DFT results

At the r²SCAN+rVV10 level, C10H18Cu3N4O16P4 (P-1) shows a stiffness matrix element C44 of 42.2 GPa, a stiffness matrix element C55 of 15.5 GPa, a stiffness matrix element C66 of 15.6 GPa, a stiffness matrix element C14 of -2.7 GPa, a stiffness matrix element C15 of 7.2 GPa and a stiffness matrix element C16 of 4.2 GPa.

At the r²SCAN level, Eu2Te4O11 (No. 15) shows a stiffness matrix element C46 of -10.3 GPa.